DFT results

[r²SCAN+rVV10] fcc Pt(110) on a cubic Sc2O3(110) substrate (remark: this method failed a lab check: work of separation): work of separation = 1.66 J/m²
[r²SCAN+rVV10] cubic ZrRh3(100) on a trigonal SnSe2(0001) substrate (remark: this method failed a lab check: work of separation): work of separation = 3.05 J/m²